{"compound": "Pd2AuAs", "space_group": "Cmcm", "method": "r2SCAN", "average QTAIM charge of Pd [e]": -0.02, "average QTAIM charge of Au [e]": -0.17, "average QTAIM charge of As [e]": 0.20}
{"compound": "CaLaPt2", "space_group": "Fm-3m", "method": "r2SCAN", "Ca 3d partial density of states at the Fermi level per eV per Ca atom": 0.22, "La 5d partial density of states at the Fermi level per eV per La atom": 0.74, "La 4f partial density of states at the Fermi level per eV per La atom": 0.051, "Pt 5d partial density of states at the Fermi level per eV per Pt atom": 0.15}
{"compound": "NaLiSnSe2", "space_group": "C2/m", "method": "r²SCAN+rVV10 shifted to the HSE06 gap", "calculated energy difference ΔE (absorption onset minus band gap) [eV]": 0.12, "E_onset (direct absorption, α = 10/μm) [eV]": 2.71, "optical absorption coefficient for vertical transitions at a wavelength of 589 nm [per μm]": 1.6, "η_max of an ideal 0.5 μm thick solar cell (direct transitions only) [%]": 22.0}
{"compound": "BaZnSn", "space_group": "C2/m", "method": "OFR2", "remark": "doubtful: it includes the strain energy of another functional's geometry", "formation enthalpy [eV per atom]": -0.5}
{"compound": "FeNi2", "space_group": "C2/m", "method": "r2SCAN", "remark": "metallic, and in good metals electrons carry most of the heat", "ratio of bulk modulus to shear modulus": 2.29, "longitudinal sound velocity [km s⁻¹]": 6.04, "shear wave velocity [km s⁻¹]": 3.17, "mean acoustic wave velocity [km s⁻¹]": 3.55, "Debye temperature [K]": 475, "minimum lattice contribution to the thermal conductivity [W/m-K]": 1.4}
{"compound": "Ba2CoPdO6", "space_group": "C2/m", "method": "r²SCAN+U", "magnetic moment [μB per atom]": 0.2}
{"compound": "Zr3Mn2Si3", "space_group": "Cmcm", "method": "r2SCAN", "magnetic moment [μB per atom]": 0.0}
{"compound": "Na4Be(NH2)6", "space_group": "Fdd2", "method": "r²SCAN shifted to the HSE06 gap", "refractive index for 589 nm light polarised parallel to the a-axis": 1.61, "refractive index nb at 589 nm": 1.60, "nc(589 nm)": 1.60}
{"compound": "SrLaAgTe2S", "space_group": "Cmcm", "method": "r²SCAN + spin-orbit coupling", "number density of carriers of each sign without doping at 600 K [cm^-3]": 6.5e+14, "number density of carriers of each sign without doping at 900 K [cm^-3]": 5.8e+16}
{"compound": "defect chalcopyrite ZnGa2Te4", "space_group": "I-4", "system": "(100) surface", "method": "r²SCAN+rVV10", "surface ionization potential [eV]": 5.5}
{"compound": "Rh2CuSi", "space_group": "Fm-3m", "method": "r2SCAN", "reflectivity for light of wavelength 450 nm [%]": 48, "reflectivity for light of wavelength 550 nm [%]": 56, "reflectivity for light of wavelength 633 nm [%]": 56, "reflectivity for light of wavelength 650 nm [%]": 55}
{"compound": "Sr3BiN", "space_group": "Pm-3m", "method": "r²SCAN + spin-orbit coupling", "remark": "The undoped crystal's own electrons and holes change the coefficient by 10 μV/K or more up to 10¹⁸ per cm³ at 600 K and up to 10¹⁹ at 900 K, and the second set's often at heavier doping and lower temperature too. Those values hang on the gap, and on giving electrons and holes the same relaxation time. r2SCAN usually makes a gap too narrow. HSE06 gives these bands a gap of 0.58 eV", "Seebeck coefficient S (undoped, DOS scattering, 300 K) [μV/K]": 354, "Seebeck coefficient S (undoped, DOS scattering, 600 K) [μV/K]": 170, "Seebeck coefficient S (undoped, DOS scattering, 900 K) [μV/K]": 92}
{"compound": "SbAsSe3", "space_group": "P21/c", "system": "temperature: 300", "method": "Boltzmann equation in r²SCAN+rVV10", "direction-averaged lattice thermal conductivity κL at 300 K from dispersion-corrected r2SCAN [W/m-K]": 1.64, "lattice contribution to the thermal conductivity along the least conducting axis at 300 K, calculated by solving the BTE with the r²SCAN functional [W/m-K]": 0.64, "ratio of largest to smallest principal lattice thermal conductivity at 300 K from the phonon Boltzmann equation at the r²SCAN level": 4.20, "average phonon broadening relative to mode frequency at 300 K from the BTE with the r2SCAN functional [%]": 1.36, "fractional contribution of intermode tunnelling to κph at T = 300 K from the phonon Boltzmann equation in r2SCAN [%]": 4.86}
{"compound": "SrLaPdPt", "space_group": "Amm2", "method": "r2SCAN", "elastic tensor component C11 [GPa]": 89.5, "elastic tensor component C12 [GPa]": 57.1, "elastic tensor component C13 [GPa]": 43.8, "elastic tensor component C22 [GPa]": 96.8, "elastic tensor component C23 [GPa]": 34.9, "elastic tensor component C33 [GPa]": 70.7}
{"compound": "CaNi2P2", "space_group": "P4/nmm", "method": "r2SCAN", "lightness (L*)": 74, "CIE 1976 a* coordinate": 4, "CIELAB b*": 15, "CIE 1976 a,b chroma": 16}
{"compound": "CdSb-type ZnAs", "system": "[010] axis strained uniaxially by -2.4%", "method": "HSE06", "calculated minimum direct energy gap [eV]": 1.394}
{"compound": "CsFeBP2O8(OH)", "space_group": "P21/c", "method": "r²SCAN+U", "average QTAIM charge of Cs [e]": 0.92, "average QTAIM charge of Fe [e]": 2.07, "average QTAIM charge of H [e]": 0.59, "average QTAIM charge of B [e]": 2.45, "average QTAIM charge of P [e]": 3.89, "average QTAIM charge of O [e]": -1.54}
{"compound": "Zn(VO)2(PO4)2", "space_group": "Fdd2", "method": "r²SCAN+U", "E_VBM − E_VBM(opposite spin) [eV]": 1.33, "absolute difference between majority- and minority-spin CBM energies [eV]": 0.84}
{"compound": "CaAgAl2", "space_group": "R-3m", "method": "r2SCAN", "reflectivity for light of wavelength 450 nm [%]": 58, "reflectivity for light of wavelength 550 nm [%]": 61, "reflectivity for light of wavelength 633 nm [%]": 63, "reflectivity for light of wavelength 650 nm [%]": 63}
{"compound": "S in place of As at the interface of Al(001) on GaAs(001), ending in As", "system": "1.56×10¹⁴ per cm²", "method": "r2SCAN", "remark": "an idealized interface; this method failed its lab check on Si and Ge", "substitutional impurity energy on the arsenic site in the bulk region of GaAs, referenced to the principal interface site [eV]": 0.95, "energy change on moving the impurity from the main interface site to the As site in the 7th atomic layer of GaAs [eV]": 0.77, "energy of the impurity replacing As in the third atomic layer of GaAs with respect to the main interface site [eV]": 0.37, "energy with respect to the main interfacial site when replacing arsenic in the first atomic layer of GaAs [eV]": 0.00}
{"compound": "AlBN2", "space_group": "Cm", "system": "+1.5% biaxial strain in the (001) plane, other dimensions held", "method": "HSE06", "calculated minimum direct energy gap [eV]": 4.752}
{"compound": "Sr4Ca4Mn7TiO24", "space_group": "Cm", "method": "r²SCAN+U shifted to the HSE06 gap", "RI (long-wavelength limit)": 2.55, "ion-clamped dielectric constant": 6.48, "refractive index at 589 nm": 2.88, "long-wavelength birefringence": 0.022, "optical anisotropy Δn (589 nm)": 0.050, "E_onset (direct absorption, α = 1/μm) [eV]": 2.41}
{"compound": "MgGeSe3", "space_group": "P21/m", "method": "r²SCAN+rVV10", "convex hull distance ΔE_hull [meV atom⁻¹]": 92, "energy of cohesion [eV per atom]": 3.49, "ρ [g cm⁻³]": 4.27}
{"compound": "Y3NiSn5", "space_group": "P-62m", "method": "r2SCAN", "energy width ΔE of the hyperbolic window [eV]": 0.00, "interband ε2 averaged over 800–2500 nm": 36}
{"compound": "C28H16Cu2F8N2O10", "space_group": "P-1", "method": "r²SCAN+rVV10", "net magnetic moment of the monolayer [μB per formula unit]": 1, "vertical distance between the top and bottom atoms of a layer [angstrom]": 8.35, "interlayer distance in the bulk crystal [angstrom]": 6.77, "nearest atom-pair distance across the interlayer gap [angstrom]": 1.64}
{"compound": "YRh2In", "space_group": "P4/mmm", "method": "r2SCAN", "calculated band gap [eV]": 0.0}
{"compound": "TaSn2S6", "space_group": "R-3", "method": "r²SCAN+D3(BJ)", "mean atomic volume [Å³/atom]": 23}
{"compound": "glassy O0.6364La0.1818Hf0.1818", "system": "F incorporated on the O site (F_O), averaged over sites, EF = E_VBM, relative to F2 and O2 molecules", "method": "HSE06", "remark": "this method failed its lab check; a learned potential made the glass", "formation energy in charge state +1 [eV]": -4.01}
{"compound": "Ti4NiIr3", "space_group": "I4/mmm", "method": "r2SCAN", "per-atom electron population of the occupied Ti(3d) states": 2.8, "band center ε_3d − EF of occupied Ti states [eV]": -2.75, "per-atom electron population of the occupied Ni(3d) states": 8.8, "band center ε_3d − EF of occupied Ni states [eV]": -2.35, "per-atom electron population of the occupied Ir(5d) states": 8.0, "band center ε_5d − EF of occupied Ir states [eV]": -3.81}
{"compound": "YbInBr3", "space_group": "Cmcm", "method": "r²SCAN+rVV10", "convex hull distance ΔE_hull [meV atom⁻¹]": 25, "energy of cohesion [eV per atom]": 3.48, "ρ [g cm⁻³]": 5.58, "DFT+SOC formation energy [eV per atom]": -1.584}
{"compound": "amorphous La40Sr35Zr17Hf8 oxide", "method": "r²SCAN+rVV10", "remark": "a learned potential made the glass", "mass density [g cm⁻³]": 5.69}
{"compound": "NiRu", "space_group": "P4/mmm", "system": "on the lattice of NiPt", "method": "PBEsol", "magnetic moment [μB per atom]": 0.0}